Simulation summary

Hf5TiIn6 [Immm]
functional: r2SCAN
V/N: 21.0 Å³/atom

ordered Sn0.4Si0.6 [#44]
functional: HSE06
remark: doubtful
calculated direct band gap: 0.206 eV

CaY2ZrO6 [R3], Y on Ca's site, in the growth that favours it most
functional: r²SCAN with HSE06 band edges
ΔH_f (E_F = E_VBM + E_g/2): -1.43 eV

Na2LaScTe4 [#10]
functional: PET-OMat-S (machine-learned potential)
G_VRH: 16.29 GPa
isotropic Young's modulus in the Voigt–Reuss–Hill (VRH) scheme: 41.10 GPa
Poisson's ratio (Voigt–Reuss–Hill average): 0.262
polycrystalline longitudinal elastic wave velocity v_l: 3.264 km/s
aggregate shear-wave velocity V_S: 1.854 km/s
Θ_D (elastic): 192.4 K

Nd2OsO5 [#87]
functional: r²SCAN shifted to the HSE06 gap
static refractive index n(0): 2.33
optical permittivity ε_opt: 5.42
refractive index at 589 nm: 2.52
optical anisotropy Δn in the long-wavelength limit: 0.234
refractive-index anisotropy at 589 nm: 0.594
direct absorption onset at α = 1 μm⁻¹: 1.99 eV

olivine-type LiMgAsO4, p-type transport
functional: HSE06 + SOC
(PF/τ)_max (300 K): 8.1 ×10¹⁰ W/(m K² s)
(PF/τ)_max (600 K): 18 ×10¹⁰ W/(m K² s)
(PF/τ)_max (900 K): 22 ×10¹⁰ W/(m K² s)

amorphous As29Ge18Ga9S35.2Te8.8
functional: r²SCAN+D3
remark: a learned potential made the glass
energy of formation: -0.176 eV atom⁻¹

Pb2AlNbO6 [#87]
functional: HSE06
conduction-band effective mass: 0.58 mₑ